Computed values

ordered Ge0.3125Si0.6875 (space group No. 8) | DFT-r2SCAN | CV at 50 K: 3.6 J/(mol K) | CV at 100 K: 9.2 J/(mol K) | CV at 200 K: 17.2 J/(mol K) | CV at 298 K: 20.7 J/(mol K) | CV at 600 K: 23.8 J/(mol K) | CV at 1000 K: 24.5 J/(mol K)
Rh3ScC (space group No. 221) | DFT-r2SCAN | lattice vibrational entropy at 50 K: 13.5 J/(mol K) | lattice vibrational entropy at 100 K: 49.0 J/(mol K) | lattice vibrational entropy at 200 K: 108.0 J/(mol K) | lattice vibrational entropy at 298 K: 149.5 J/(mol K) | lattice vibrational entropy at 600 K: 231.0 J/(mol K) | lattice vibrational entropy at 1000 K: 293.0 J/(mol K)